Calculated properties

When KH2S3 [P1] is calculated with a learned potential, harmonic, at constant volume, on a structure that the potential relaxed and DFT didn't, the MLIP harmonic C_V(298 K) is 111.6 J/(mol K).
When Ca5MgCu2 [Immm] is calculated with r2SCAN meta-GGA, the hull distance is 112 meV atom⁻¹, the atomization energy per atom is 2.47 eV/atom, the density of states at the Fermi level is 0.65 per eV per atom, the bare Sommerfeld coefficient is 12.16 mJ/(mol K²) and the density is 2.35 g/cm3.
When ZrAl2Ge2 [Cmcm] is calculated with r2SCAN meta-GGA, the hull distance is 96 meV atom⁻¹, the atomization energy per atom is 4.44 eV/atom, the density of states at the Fermi level is 0.45 per eV per atom, the bare Sommerfeld coefficient is 5.25 mJ/(mol K²) and the density is 5.55 g/cm3.
When amorphous Hf83Al17 oxynitride with 5% N is calculated with r2SCAN+rVV10 (remark: a learned potential made the glass), the phonon entropy S_ph (T = 300 K) is 2.32 k_B per atom and the ZPVE is 71.0 meV atom⁻¹.